{"formula": "Ni3Ir2Pt2", "sg": "C2/m", "xc": "DFT (r2SCAN)", "elastic constant C46 [GPa]": -22.4}
{"formula": "AlYMgGe2", "sg": "P3m1, #156", "xc": "MACE-MPA-0 (machine-learned potential)", "ΔEf [eV per atom]": -0.5}